Simulation summary

MoSi (Pnma, no. 62) by DFT (r2SCAN) => average partial charge on molybdenum by Bader partitioning 0.25 e, average partial charge on silicon by Bader partitioning -0.25 e
HfMoFe4 (F-43m, no. 216) by DFT (r2SCAN) => average partial charge on hafnium by Bader partitioning 1.49 e, average partial charge on molybdenum by Bader partitioning -0.05 e, average partial charge on iron by Bader partitioning -0.36 e
TiCoIrZn (F-43m, no. 216) by DFT (r2SCAN) => average partial charge on titanium by Bader partitioning 1.51 e, average partial charge on cobalt by Bader partitioning -0.23 e, average partial charge on iridium by Bader partitioning -1.56 e, average partial charge on zinc by Bader partitioning 0.28 e
La2Au2Zn (P4/mbm, no. 127) by DFT (r2SCAN) => average partial charge on lanthanum by Bader partitioning 1.52 e, average partial charge on gold by Bader partitioning -1.32 e, average partial charge on zinc by Bader partitioning -0.41 e
Th5Sb4As (R-3m) by r2SCAN+rVV10 => average partial charge on thorium by Bader partitioning 1.72 e, average partial charge on antimony by Bader partitioning -1.68 e, average partial charge on arsenic by Bader partitioning -1.87 e
CrSiF6 (P-1, no. 2) by r2SCAN+U => average partial charge on chromium by Bader partitioning 1.67 e, average partial charge on silicon by Bader partitioning 3.42 e, average partial charge on fluorine by Bader partitioning -0.85 e
Mg2Ni3Si5 (Cmc2_1, no. 36) by DFT (r2SCAN) => average partial charge on magnesium by Bader partitioning 1.65 e, average partial charge on nickel by Bader partitioning -1.03 e, average partial charge on silicon by Bader partitioning -0.04 e
Sc6TiS8 (Fm-3m, no. 225) by DFT (r2SCAN) => average partial charge on scandium by Bader partitioning 1.71 e, average partial charge on titanium by Bader partitioning 1.50 e, average partial charge on sulfur by Bader partitioning -1.47 e
K2LaCdF8 (Pmmm, no. 47) by DFT (r2SCAN) => average partial charge on potassium by Bader partitioning 0.90 e, average partial charge on lanthanum by Bader partitioning 2.38 e, average partial charge on cadmium by Bader partitioning 1.54 e, average partial charge on fluorine by Bader partitioning -0.71 e
Ag4Au5Ga (P-1, no. 2) by DFT (r2SCAN) => average partial charge on silver by Bader partitioning 0.20 e, average partial charge on gold by Bader partitioning -0.29 e, average partial charge on gallium by Bader partitioning 0.61 e
Ca3Ni8Cu (R-3m, no. 166) by DFT (r2SCAN) => average partial charge on calcium by Bader partitioning 1.29 e, average partial charge on nickel by Bader partitioning -0.42 e, average partial charge on copper by Bader partitioning -0.52 e
TbNi2Ge2 (I4/mmm, no. 139) by DFT (r2SCAN) => average partial charge on terbium by Bader partitioning 1.64 e, average partial charge on nickel by Bader partitioning -0.35 e, average partial charge on germanium by Bader partitioning -0.47 e
Sc2AgAu4Al (R-3m, no. 166) by DFT (r2SCAN) => average partial charge on scandium by Bader partitioning 1.68 e, average partial charge on silver by Bader partitioning -0.08 e, average partial charge on gold by Bader partitioning -1.23 e, average partial charge on aluminum by Bader partitioning 1.63 e
La8CoRuPt2 (P2/m) by DFT (r2SCAN) => average partial charge on lanthanum by Bader partitioning 1.04 e, average partial charge on cobalt by Bader partitioning -1.86 e, average partial charge on ruthenium by Bader partitioning -2.14 e, average partial charge on platinum by Bader partitioning -2.15 e
Sc3Ni2Zn3 (P-62m, no. 189) by DFT (r2SCAN) => average partial charge on scandium by Bader partitioning 1.51 e, average partial charge on nickel by Bader partitioning -1.35 e, average partial charge on zinc by Bader partitioning -0.60 e
Hf2Rh2SbAs (Pm, no. 6) by DFT (r2SCAN) => average partial charge on hafnium by Bader partitioning 1.74 e, average partial charge on rhodium by Bader partitioning -1.24 e, average partial charge on antimony by Bader partitioning -0.32 e, average partial charge on arsenic by Bader partitioning -0.68 e
Bi5Ga2O12 (C2/m) by DFT (r2SCAN) => average partial charge on bismuth by Bader partitioning 2.14 e, average partial charge on gallium by Bader partitioning 1.99 e, average partial charge on oxygen by Bader partitioning -1.22 e
NaTlMn2I8 (P-3, no. 147) by r2SCAN+U+rVV10 => average partial charge on sodium by Bader partitioning 0.85 e, average partial charge on thallium by Bader partitioning 0.74 e, average partial charge on manganese by Bader partitioning 1.15 e, average partial charge on iodine by Bader partitioning -0.49 e
C13H10Br2FNO (P-1, no. 2) by r2SCAN+rVV10 => average partial charge on carbon by Bader partitioning 0.19 e, average partial charge on hydrogen by Bader partitioning 0.16 e, average partial charge on oxygen by Bader partitioning -1.17 e, average partial charge on nitrogen by Bader partitioning -1.36 e, average partial charge on bromine by Bader partitioning -0.40 e, average partial charge on fluorine by Bader partitioning -0.69 e
Ac2RuO6H (P21/c) by DFT (r2SCAN) => average partial charge on actinium by Bader partitioning 2.32 e, average partial charge on ruthenium by Bader partitioning 2.07 e, average partial charge on oxygen by Bader partitioning -1.22 e, average partial charge on hydrogen by Bader partitioning 0.61 e
Sc6SiAs2S3 (C2/m, no. 12) by DFT (r2SCAN) => average partial charge on scandium by Bader partitioning 1.65 e, average partial charge on silicon by Bader partitioning -1.88 e, average partial charge on arsenic by Bader partitioning -1.75 e, average partial charge on sulfur by Bader partitioning -1.52 e
Ba3Sr3Mo2N8 (P2_12_12_1, no. 19) by DFT (r2SCAN) => average partial charge on barium by Bader partitioning 1.42 e, average partial charge on strontium by Bader partitioning 1.50 e, average partial charge on molybdenum by Bader partitioning 2.06 e, average partial charge on nitrogen by Bader partitioning -1.61 e
C3H7N2NaO5 (P212121) by r2SCAN+rVV10 => average partial charge on sodium by Bader partitioning 0.91 e, average partial charge on carbon by Bader partitioning 0.68 e, average partial charge on oxygen by Bader partitioning -0.87 e, average partial charge on nitrogen by Bader partitioning -0.15 e, average partial charge on hydrogen by Bader partitioning 0.25 e
Cu12Zn3Si (P4/mmm, no. 123) by DFT (r2SCAN) => average partial charge on copper by Bader partitioning -0.06 e, average partial charge on zinc by Bader partitioning 0.23 e, average partial charge on silicon by Bader partitioning 0.04 e